A two-dimensional crystal of 2H-tin(IV) sulfide (1 layer) was studied in r²SCAN+D3(BJ) (remark: doubtful: it includes the strain energy of another functional's geometry), where its cleavage energy equals 0.27 J m-2.
A sheet of Sn2S3Se [C2/m] (1 layer) was studied in PBE+D3(BJ), where its cleavage energy equals 0.33 J m-2.
A two-dimensional crystal of Se2 Sn1 Zn1 [R3m, #160] (3 layers) was studied in PBE+D3(BJ), where its cleavage energy equals 0.42 J m-2.
Within PBE+D3(BJ), a sheet of Bi2Sb2SeTe5 [Cm] (2 layers) is found to have a cleavage energy of 0.45 J m-2.